Task: estimate the PET-OMat, harmonic, on a structure that the potential relaxed and DFT didn't result for TaVGe2 [Pbam, orthorhombic].
Answer: ratio of the lowest phonon gap's upper edge to its lower (1 if there is no gap) by a learned potential 1, zero-point energy by a learned potential 33.6 meV per atom and vibrational entropy at 298 K by a learned potential 129.6 J/(mol K)

Q: What does PET-MAD, harmonic, on a structure that the potential relaxed and DFT didn't give for NbNi3P3 [Amm2, orthorhombic]?
A: The ratio of the lowest phonon gap's upper edge to its lower (1 if there is no gap) by a learned potential is 1, the zero-point energy by a learned potential is 43.6 meV per atom and the vibrational entropy at 298 K by a learned potential is 181.3 J/(mol K).

Task: estimate the a learned potential, harmonic, on a structure that the potential relaxed and DFT didn't result for Sr5Mg8Hg4PbAs12 [C2/m] (element: Pb).
Answer: ratio of the lowest phonon gap's upper edge to its lower (1 if there is no gap) by a learned potential 1.18, zero-point energy by a learned potential 27.9 meV per atom, vibrational entropy at 298 K by a learned potential 1134 J/(mol K), mean frequency of Pb's vibrations by a learned potential 46 cm⁻¹ and root-mean-square displacement of Pb along one axis at 298 K by a learned potential 0.163 Å

Q: What does a learned potential, harmonic, on a structure that the potential relaxed and DFT didn't give for SrZrGeO5 [C2/c, monoclinic]?
A: The ratio of the lowest phonon gap's upper edge to its lower (1 if there is no gap) by a learned potential is 1.06, the zero-point energy by a learned potential is 67.7 meV per atom and the vibrational entropy at 298 K by a learned potential is 164.8 J/(mol K).

Q: What does PET-OMat, harmonic, on a structure that the potential relaxed and DFT didn't give for La2TbTiO6 [Pmc21, orthorhombic]?
A: The ratio of the lowest phonon gap's upper edge to its lower (1 if there is no gap) by a learned potential is 1, the zero-point energy by a learned potential is 49.7 meV per atom and the vibrational entropy at 298 K by a learned potential is 251 J/(mol K).

Q: What does a learned potential, harmonic, on a structure that the potential relaxed and DFT didn't give for HfTa2W2B12 [R-3m, rhombohedral]?
A: The ratio of the lowest phonon gap's upper edge to its lower (1 if there is no gap) by a learned potential is 2.09, the zero-point energy by a learned potential is 94.4 meV per atom and the vibrational entropy at 298 K by a learned potential is 230 J/(mol K).

Q: What does PET-MAD, harmonic, on a structure that the potential relaxed and DFT didn't give for Cu2CoSe3 [P63/mmc, hexagonal]?
A: The ratio of the lowest phonon gap's upper edge to its lower (1 if there is no gap) by a learned potential is 1, the zero-point energy by a learned potential is 31.6 meV per atom and the vibrational entropy at 298 K by a learned potential is 202.8 J/(mol K).

Task: estimate the PET-MAD, harmonic, on a structure that the potential relaxed and DFT didn't result for CoGeNS2 [Pmn21, orthorhombic].
Answer: ratio of the lowest phonon gap's upper edge to its lower (1 if there is no gap) by a learned potential 1.54, zero-point energy by a learned potential 61.3 meV per atom and vibrational entropy at 298 K by a learned potential 99.5 J/(mol K)

Task: estimate the a learned potential, harmonic, on a structure that the potential relaxed and DFT didn't result for copper titanate (CuTiO3) [P-1, triclinic].
Answer: ratio of the lowest phonon gap's upper edge to its lower (1 if there is no gap) by a learned potential 1, zero-point energy by a learned potential 70.5 meV per atom and vibrational entropy at 298 K by a learned potential 87.0 J/(mol K)

Q: What does a learned potential, harmonic, on a structure that the potential relaxed and DFT didn't give for BaSrInO3Cl [P4/nmm, tetragonal]?
A: The ratio of the lowest phonon gap's upper edge to its lower (1 if there is no gap) by a learned potential is 1.02, the zero-point energy by a learned potential is 43.7 meV per atom and the vibrational entropy at 298 K by a learned potential is 203.0 J/(mol K).

Q: What does PET-OMat, harmonic, on a structure that the potential relaxed and DFT didn't give for CuZn2O3 [P42/mmc, tetragonal]?
A: The ratio of the lowest phonon gap's upper edge to its lower (1 if there is no gap) by a learned potential is 1, the zero-point energy by a learned potential is 54.8 meV per atom and the vibrational entropy at 298 K by a learned potential is 141.0 J/(mol K).

Q: What does PET-MAD, harmonic, on a structure that the potential relaxed and DFT didn't give for LaMg3N3 [P63/mmc, hexagonal]?
A: The ratio of the lowest phonon gap's upper edge to its lower (1 if there is no gap) by a learned potential is 1.07, the zero-point energy by a learned potential is 59.4 meV per atom and the vibrational entropy at 298 K by a learned potential is 142.8 J/(mol K).

Task: estimate the PET-MAD, harmonic, on a structure that the potential relaxed and DFT didn't result for SrZnS2 [Pnma, orthorhombic].
Answer: ratio of the lowest phonon gap's upper edge to its lower (1 if there is no gap) by a learned potential 1.03, zero-point energy by a learned potential 32.2 meV per atom and vibrational entropy at 298 K by a learned potential 134.4 J/(mol K)

Task: estimate the a learned potential, harmonic, on a structure that the potential relaxed and DFT didn't result for cubic cadmium(II) fluoride (CdF2).
Answer: ratio of the lowest phonon gap's upper edge to its lower (1 if there is no gap) by a learned potential 1, zero-point energy by a learned potential 42.9 meV per atom and vibrational entropy at 298 K by a learned potential 81.0 J/(mol K)
When it is measured, the standard entropy is 77.4 J/(mol K) (single crystal, 298 K).

Task: estimate the a learned potential, harmonic, on a structure that the potential relaxed and DFT didn't result for LiBe2GaTe4 [I-42m, tetragonal].
Answer: ratio of the lowest phonon gap's upper edge to its lower (1 if there is no gap) by a learned potential 1.38, zero-point energy by a learned potential 42.9 meV per atom and vibrational entropy at 298 K by a learned potential 248.0 J/(mol K)

Task: estimate the a learned potential, harmonic, on a structure that the potential relaxed and DFT didn't result for Nb3Mo3SnGe [R3, rhombohedral].
Answer: ratio of the lowest phonon gap's upper edge to its lower (1 if there is no gap) by a learned potential 1, zero-point energy by a learned potential 34.8 meV per atom and vibrational entropy at 298 K by a learned potential 236.0 J/(mol K)

Q: What does PET-OMat, harmonic, on a structure that the potential relaxed and DFT didn't give for YMnInO5 [Pbam]?
A: The ratio of the lowest phonon gap's upper edge to its lower (1 if there is no gap) by a learned potential is 1, the zero-point energy by a learned potential is 64.1 meV per atom and the vibrational entropy at 298 K by a learned potential is 156.8 J/(mol K).

Q: What does PET-MAD, harmonic, on a structure that the potential relaxed and DFT didn't give for LaHfSbO6 [P21/c]?
A: The ratio of the lowest phonon gap's upper edge to its lower (1 if there is no gap) by a learned potential is 1, the zero-point energy by a learned potential is 64.3 meV per atom and the vibrational entropy at 298 K by a learned potential is 181.8 J/(mol K).

Task: estimate the PET-OMat, harmonic, on a structure that the potential relaxed and DFT didn't result for GdCu3O3 [P2/c].
Answer: ratio of the lowest phonon gap's upper edge to its lower (1 if there is no gap) by a learned potential 1, zero-point energy by a learned potential 48.7 meV per atom and vibrational entropy at 298 K by a learned potential 203.7 J/(mol K)

Task: estimate the PET-MAD, harmonic, on a structure that the potential relaxed and DFT didn't result for NiTi2Te5 [Cmcm, orthorhombic].
Answer: ratio of the lowest phonon gap's upper edge to its lower (1 if there is no gap) by a learned potential 1, zero-point energy by a learned potential 24.0 meV per atom and vibrational entropy at 298 K by a learned potential 328.0 J/(mol K)

Task: estimate the PET-MAD, harmonic, on a structure that the potential relaxed and DFT didn't result for Ca3Zr4As3 [Cmcm, orthorhombic].
Answer: ratio of the lowest phonon gap's upper edge to its lower (1 if there is no gap) by a learned potential 1, zero-point energy by a learned potential 28.3 meV per atom and vibrational entropy at 298 K by a learned potential 345 J/(mol K)

Task: estimate the PET-OMat, harmonic, on a structure that the potential relaxed and DFT didn't result for In2IrO5 [C2/m, monoclinic].
Answer: ratio of the lowest phonon gap's upper edge to its lower (1 if there is no gap) by a learned potential 1, zero-point energy by a learned potential 63.1 meV per atom and vibrational entropy at 298 K by a learned potential 172.0 J/(mol K)

Q: What does a learned potential, harmonic, on a structure that the potential relaxed and DFT didn't give for calcium sulphate (CaSO4) [I-42m, tetragonal]?
A: The ratio of the lowest phonon gap's upper edge to its lower (1 if there is no gap) by a learned potential is 1.26, the zero-point energy by a learned potential is 93.4 meV per atom and the vibrational entropy at 298 K by a learned potential is 103.2 J/(mol K).
In the lab, CaSO4 (insoluble anhydrite, Cmcm) shows a standard entropy of 106.7 J/(mol K) (298.15 K).

Q: What does a learned potential, harmonic, on a structure that the potential relaxed and DFT didn't give for Sc5HfN5 [C2/m, monoclinic] (element: N)?
A: The ratio of the lowest phonon gap's upper edge to its lower (1 if there is no gap) by a learned potential is 1.05, the zero-point energy by a learned potential is 68.0 meV per atom, the vibrational entropy at 298 K by a learned potential is 179 J/(mol K), the mean frequency of N's vibrations by a learned potential is 490 cm⁻¹ and the root-mean-square displacement of N along one axis at 298 K by a learned potential is 0.061 Å.